{"formula": "orthorhombic Hf₄Zr₂CoBi₂", "sg": "Amm2, #38", "xc": "r²SCAN", "electronic DOS in a window of about ±0.2 eV centered on the Fermi energy [states/eV per atom]": 0.633}
{"formula": "WMoIrAg", "sg": "Pmm2", "case": "(010) surface, 20.2 Å film", "xc": "r²SCAN", "electronic DOS in a window of about ±0.2 eV centered on the Fermi energy [states/eV per atom]": 0.735}